[PET-OMAD-S+D3(BJ) (machine-learned potential)] C2HgN2 [I-42d], at a pressure of 1.5 GPa: lowest zone-center optical phonon frequency (negative if imaginary) = 36.75 cm^-1
[r2SCAN] C16 RhZr2: modulus of rigidity = 8.7 GPa, elastic modulus = 25.4 GPa, Poisson's ratio = 0.47, density = 7.95 g/cm3, inverse volume compressibility = 118 GPa, Ranganathan–Ostoja-Starzewski anisotropy index = 15